Calculations on positive charge carriers (holes) in Ag2CaS2 (P-3m1, trigonal) with r²SCAN + spin-orbit coupling yield a Seebeck coefficient at 300 K (doping 1e+18 per cm³) of 625 μV/K, a Seebeck coefficient at 300 K (doping 1e+19 per cm³) of 427 μV/K, a Seebeck coefficient at 300 K (doping 1e+20 per cm³) of 234 μV/K and a Seebeck coefficient at 300 K (doping 1e+21 per cm³) of 80 μV/K. With HSE06 + spin-orbit coupling, we obtain for electron transport in BiKP2S6 (P21, monoclinic) a Seebeck coefficient at 300 K (doping 1e+18 per cm³) of -645 μV/K, a Seebeck coefficient at 300 K (doping 1e+19 per cm³) of -447 μV/K, a Seebeck coefficient at 300 K (doping 1e+20 per cm³) of -250 μV/K and a Seebeck coefficient at 300 K (doping 1e+21 per cm³) of -61 μV/K. With HSE06 + spin-orbit coupling, we obtain for positive charge carriers (holes) in Ba5Sb2OSe (P4/mmm, tetragonal) a Seebeck coefficient at 300 K (doping 1e+18 per cm³) of 381 μV/K, a Seebeck coefficient at 300 K (doping 1e+19 per cm³) of 192 μV/K and a Seebeck coefficient at 300 K (doping 1e+20 per cm³) of 44 μV/K. With r²SCAN + spin-orbit coupling, we obtain for electron transport in PdHg2Rb2Cl8 (C2/m, monoclinic) a Seebeck coefficient at 300 K (doping 1e+18 per cm³) of -699 μV/K, a Seebeck coefficient at 300 K (doping 1e+19 per cm³) of -501 μV/K, a Seebeck coefficient at 300 K (doping 1e+20 per cm³) of -301 μV/K and a Seebeck coefficient at 300 K (doping 1e+21 per cm³) of -91 μV/K. With HSE06 + spin-orbit coupling, we obtain for electron transport in AlKF4 (P4/mmm, tetragonal) a Seebeck coefficient at 300 K (doping 1e+18 per cm³) of -416 μV/K, a Seebeck coefficient at 300 K (doping 1e+19 per cm³) of -224 μV/K and a Seebeck coefficient at 300 K (doping 1e+20 per cm³) of -75 μV/K. Calculations on electron transport in InNaSe2 (R-3m, rhombohedral) with HSE06 + spin-orbit coupling yield a Seebeck coefficient at 300 K (doping 1e+18 per cm³) of -459 μV/K, a Seebeck coefficient at 300 K (doping 1e+19 per cm³) of -265 μV/K, a Seebeck coefficient at 300 K (doping 1e+20 per cm³) of -102 μV/K and a Seebeck coefficient at 300 K (doping 1e+21 per cm³) of -26 μV/K. Calculations on positive charge carriers (holes) in Al5Sb3Te3 (Pmm2, orthorhombic) with r²SCAN + spin-orbit coupling (remark: The undoped crystal's own electrons and holes change the coefficient by 10 μV/K or more up to 10¹⁸ per cm³ at 900 K, and the second set's often at heavier doping and lower temperature too. Those values hang on the gap, and on giving electrons and holes the same relaxation time. r2SCAN usually makes a gap too narrow. HSE06 gives these bands a gap of 1.43 eV) yield a Seebeck coefficient at 300 K (doping 1e+18 per cm³) of 508 μV/K, a Seebeck coefficient at 300 K (doping 1e+19 per cm³) of 311 μV/K, a Seebeck coefficient at 300 K (doping 1e+20 per cm³) of 124 μV/K and a Seebeck coefficient at 300 K (doping 1e+21 per cm³) of 18 μV/K. Calculations on electron transport in CsAlS2O8 (P-3m1, trigonal) with HSE06 + spin-orbit coupling yield a Seebeck coefficient at 300 K (doping 1e+18 per cm³) of -407 μV/K, a Seebeck coefficient at 300 K (doping 1e+19 per cm³) of -216 μV/K and a Seebeck coefficient at 300 K (doping 1e+20 per cm³) of -70 μV/K.